First-principles data

r2SCAN+rVV10 predicts that triclinic In₂MnSe₃S (P1, #1) has an elastic constant C24 of 2.3 GPa, an elastic constant C25 of 0.0 GPa, an elastic constant C26 of -1.8 GPa, an elastic constant C34 of 2.4 GPa, an elastic constant C35 of 2.4 GPa and an elastic constant C36 of -0.9 GPa.

r2SCAN gives orthorhombic RuW₂B₂ (Immm, #71) a mean Bader atomic volume of tungsten of 13.2 Å³, a mean Bader atomic volume of ruthenium of 13.9 Å³ and a mean Bader atomic volume of boron of 7.8 Å³.